{"formula": "GaCuMg6", "sg": "Amm2", "case": "magnesium-site manganese (site 2 of 4), 1 of 24 replaced", "xc": "r²SCAN", "ΔE_sub [eV]": 0.11}
{"formula": "Al2NiSc(001) surface", "sg": "Cmcm", "case": "slab thickness = 13.3 Å", "xc": "r2SCAN+rVV10", "calculated E_gap [eV]": 0.00}
{"formula": "Mn2BaC2", "sg": "I4/mmm", "xc": "r²SCAN", "remark": "metallic, and in good metals electrons carry most of the heat", "ratio of bulk to shear moduli (K/G)": 1.77, "longitudinal speed of sound [km/s]": 5.11, "transverse elastic wave velocity v_t [km/s]": 2.90, "mean acoustic wave velocity [km/s]": 3.22, "Θ_D [K]": 386, "amorphous limit of the lattice thermal conductivity [W m-1 K-1]": 0.98}
{"formula": "Na3NpO4(OH)2·2H2O", "sg": "P21/c", "xc": "r2SCAN shifted to the HSE06 gap + spin-orbit coupling", "refractive index at 589 nm in a direction 24° from the a axis": 1.63, "refractive index at 589 nm for light polarized along b": 1.77, "589 nm refractive index for polarization 47° off the c-axis": 1.80}
{"formula": "AuBiO2", "sg": "P21/m", "xc": "r²SCAN", "elastic stiffness C46 [GPa]": -12.6}
{"formula": "ScYSe3", "sg": "C2/m", "case": "yttrium-site magnesium, at the chemical potential limit most favorable to the defect", "xc": "r2SCAN+rVV10 with HSE06 band edges", "remark": "further charges may be stable", "defect formation energy of the +1 charge state for E_F at the valence band edge [eV]": 1.61, "defect formation energy of the 0 charge state for E_F at the valence band edge [eV]": 1.05, "defect formation energy of the -1 charge state for E_F at the valence band edge [eV]": 1.07}
{"formula": "AuPtSc2", "sg": "P4/mmm", "xc": "r²SCAN", "V_zz(Sc) [×10²¹ V/m²]": 0.05, "Sc quadrupolar asymmetry parameter η_Q": 0.00, "magnitude of the Sc quadrupole coupling constant [MHz]": 0.249, "highest zero-field quadrupole resonance frequency of the Sc nuclei [MHz]": 0.053}
{"formula": "Fr2Cu3CoF12", "sg": "C2/m", "xc": "r2SCAN+U", "V_zz(Fr) [×10²¹ V/m²]": -7.75, "Fr quadrupolar asymmetry parameter η_Q": 0.14, "V_zz(Co) [×10²¹ V/m²]": 13.8, "Co quadrupolar asymmetry parameter η_Q": 0.24, "magnitude of the Co quadrupole coupling constant [MHz]": 140, "highest zero-field quadrupole resonance frequency of the Co nuclei [MHz]": 29.9}
{"formula": "tavorite FeSO4F", "sg": "P-1", "xc": "r2SCAN+U", "V/N [A^3/atom]": 12.2}
{"formula": "Hf3ZrGe4Sb4", "sg": "I4mm", "case": "at 2 GPa", "xc": "HISS", "calculated E_gap [eV]": 0.00}
{"formula": "a-Zr0.6Y0.4O1.8", "xc": "r2SCAN+rVV10", "remark": "a learned potential made the glass; this method failed its lab check; its conductivities tend to be low", "thermal conductivity at 300 K from Allen-Feldman theory [W m-1 K-1]": 0.990, "thermal diffusivity coefficient at 300 K [mm²/s]": 0.403}
{"formula": "ReLi2Na3O6", "sg": "C2/m", "xc": "r²SCAN", "V_zz(Li) [×10²¹ V/m²]": 0.042, "Li quadrupolar asymmetry parameter η_Q": 0.33, "magnitude of the Li quadrupole coupling constant [MHz]": 0.041, "highest zero-field quadrupole resonance frequency of the Li nuclei [MHz]": 0.021, "V_zz(Re) [×10²¹ V/m²]": -4.64, "Re quadrupolar asymmetry parameter η_Q": 0.70}
{"formula": "Ga2Al3Sb2As3", "sg": "Cm", "case": "-1% (001) biaxial strain", "xc": "HSE06", "maximum first-shell bond length around gallium [Å]": 2.625, "ε_⊥ (normal to the (001) plane) [%]": 0.745}
{"formula": "F-43m AlAs(111)B on R-3c Al2O3(0001), fit 2", "xc": "r2SCAN+rVV10", "work of separation per unit area [J m⁻²]": 1.91, "shortest interatomic distance across the interface [Å]": 1.79, "dipole potential step across the interface [eV]": 0.854}
{"formula": "AgAuZr2", "sg": "I4/mmm", "case": "using the Zr2AuZn cell parameters", "xc": "r²SCAN", "calculated E_gap [eV]": 0.00}
{"formula": "ordered Hf0.5Zr0.5Al2", "sg": "F-43m", "xc": "r²SCAN", "elastic stiffness C11 [GPa]": 276, "elastic stiffness C12 [GPa]": 49.5, "elastic stiffness C44 [GPa]": 101}
{"formula": "HgNa2Rb2As2", "sg": "R-3m", "xc": "GW (G0W0 from HSE06)", "calculated smallest direct gap [eV]": 1.678}
{"formula": "GaInZnO4", "sg": "R3m", "case": "indium-site silicon", "xc": "r2SCAN with HSE06 band edges", "remark": "further charges may be stable", "E_CBM - E(+/0) [eV]": 0.03}
{"formula": "UI2Cl", "sg": "Cmcm", "xc": "HSE06", "calculated E_g (direct) [eV]": 1.73}
{"formula": "CuCrO4", "sg": "P-1", "xc": "r2SCAN+U", "compression modulus [GPa]": 28}
{"formula": "NaIF6", "sg": "R-3", "xc": "r²SCAN", "calculated SOC-corrected minimum direct gap [eV]": 4.16}
{"formula": "CuPd6Ni", "sg": "P4/mmm", "xc": "r²SCAN", "ε_2 at 3 eV excluding the intraband (Drude) term": 10, "ε_2 at 5 eV excluding the intraband (Drude) term": 5.2}
{"formula": "KRb2As", "sg": "P63/mmc", "case": "neutral hydrogen interstitial defect, 32-atom supercell, referenced to the pure elements", "xc": "PBEsol", "formation enthalpy [eV]": 0.37}
{"formula": "Gd3SbO7", "sg": "Cmcm", "xc": "PBEsol", "cell parameter a [Å]": 7.460, "b [Å]": 10.59, "c lattice constant [Å]": 7.535}
{"formula": "AlGa2InP4", "sg": "P-42m", "case": "+0.5% (001) biaxial strain", "xc": "PBEsol", "remark": "doubtful", "ε_∞ (isotropic average)": 10.25, "isotropically averaged refractive index n(λ → ∞)": 3.202}
{"formula": "BiOBr/In2Se3-tet bilayer", "xc": "r2SCAN+rVV10", "interlayer adhesion energy [meV Å⁻²]": 11.12, "interlayer separation [Å]": 3.481}
{"formula": "Mn2Sr2O5", "sg": "Pbam", "xc": "r2SCAN+U", "E_hull [meV atom⁻¹]": 0.0, "density [g/cc]": 5.35}
{"formula": "Ta3LaSe6", "sg": "P63/mcm", "case": "elements: metals", "xc": "r2SCAN+rVV10", "minimum swap energy ΔE_swap over pairs of unlike atoms [eV]": 5.03}
{"formula": "Sr5V3O12F", "sg": "P63/m", "case": "La on Sr's site, site 4f at 1/3 2/3 0.0, in the growth that favours it most", "xc": "r2SCAN with HSE06 band edges", "remark": "further charges may be stable", "formation energy ΔE_f with the Fermi level at the center of the bandgap [eV]": -1.11}
{"formula": "BiMn2Na3O6", "sg": "C2/m", "case": "external pressure of 15 GPa", "xc": "r²SCAN", "total magnetic moment per atom [μ_B/atom]": 0.00}
{"formula": "GaNi2Pt", "sg": "P4/mmm", "xc": "PET-OMat-S (machine-learned potential)", "ΔE_f [eV per atom]": -0.37}
{"formula": "NpPb2LiTe4", "sg": "P2/m", "xc": "r2SCAN+rVV10", "effective mass of electrons along the crystallographic b axis [m0]": 0.18, "m_e* (2° from [101]) [m0]": 1.1, "m_e* (3° from [10−1]) [m0]": 13}